Simulation summary

Crystal	Symmetry	Functional	Result
LiPt6Pd	P4/mmm	PET-OMat-S (machine-learned potential)	conventional cell volume (8 atoms) 120.0 Å³; volume per atom 15.00 Å³
Na2Li2B2O5	Cmcm	DFT (r2SCAN)	conventional cell volume 436.9 Å³; number of formula units Z 4